Simulation summary

WMoO4(1-10) (#2) by DFT-r2SCAN => work function φ 4.97 eV
HgIn4Te3(111) (#13) by DFT-r2SCAN => work function φ 4.29 eV
Mn4ScN5(010) (#71) by DFT-r2SCAN => work function φ 3.37 eV
TlZrTe2 (P-3m1), (0001) surface by r2SCAN+rVV10 => work function φ 3.03 eV
VMo2B2(101) (#127), 6.9 Å thin film by DFT (LDA) => work function φ 4.38 eV
Sr2Ru7O18 (P-1), (010) surface, ending in O over RuO, O and O by DFT-r2SCAN => work function φ 5.48 eV
YGe3(101) (#63) by r2SCAN+rVV10 => work function φ 3.90 eV
Ni2GeSi(100) (#11), terminated by half a plane of Ni over Si by DFT-r2SCAN => work function φ 4.56 eV
Hf6Fe5Ni(001) (#71), 6.6 Å thin film by DFT-PBEsol => work function φ 4.34 eV
Sc3CdN(210) (#221) by DFT-r2SCAN => work function φ 3.00 eV
ScAu2 (I4/mmm), (112) surface by DFT-r2SCAN => work function φ 3.51 eV
Sc2Ni4Ga3(10-17) (#166) by DFT-r2SCAN => work function φ 3.93 eV
La3NiWO6S3(11-20) (#176), terminated by half a plane of La over S by DFT-r2SCAN => work function φ 3.57 eV
Ti4SnN3(0001) (#194) by DFT-r2SCAN => work function φ 4.85 eV
LiRhGa2(331) (#225) by DFT-r2SCAN => work function φ 3.72 eV
ZrCu4Ag(111) (#216), terminated by 3 Cu over Zr by DFT-r2SCAN => work function φ 4.88 eV
V2Mn5Co2Ga3(100) (#107) by DFT-r2SCAN => work function φ 4.59 eV
NdRhSi2 (Cmcm), (010) surface, ending in Si over Nd by DFT-r2SCAN => work function φ 4.56 eV
Sr2AgZn(110) (#123), 10.9 Å thin film by DFT-PBEsol => work function φ 2.74 eV
LaMnIrGe2 (I-4m2), (103) surface, ending in Ir over Ge by DFT-r2SCAN => work function φ 4.11 eV
Sc2AgS(111) (#63) by DFT-r2SCAN => work function φ 3.38 eV
Zr6N5O(010) (#12), 14.5 Å thin film by DFT-PBEsol => work function φ 3.39 eV
dinickel silicide(10-10) (#189), terminated by Ni over Si, Ni and Ni2Si by DFT-r2SCAN => work function φ 4.99 eV; vs experimental value: Ni2Si (Pnma): work function 4.94 eV
LaZnSi(11-20) (#194), 4.2 Å thin film by BLYP => work function φ 2.39 eV
dichromium nitride(0001) (#162), terminated by 2 Cr over Cr by DFT-r2SCAN => work function φ 5.14 eV; vs experimental value: Cr2N (P-31m): work function 3.45 eV (film, 298 K, ion-plasma coating on steel, glow-discharge cleaned, contact potential difference)
Y4Pd2InGe4(311) (#12) by DFT-r2SCAN => work function φ 3.88 eV
MgCo5Ga4(110) (#123), 6.1 Å thin film by DFT-PBEsol => work function φ 4.72 eV
Heusler Rh2MnSn(100), terminated by MnSn over 2 Rh by DFT-r2SCAN => work function φ 4.15 eV
Zr3Si(210) (#86) by DFT-r2SCAN => work function φ 3.61 eV
Ba6PdCu(10-11) (#163), terminated by Ba over Ba and Cu by DFT-r2SCAN => work function φ 2.29 eV
ScNiRu(011) (#74), terminated by Ni2Ru over Sc by DFT-r2SCAN => work function φ 4.83 eV
DyMg2Cu9(0001) (#194) by DFT-r2SCAN => work function φ 3.56 eV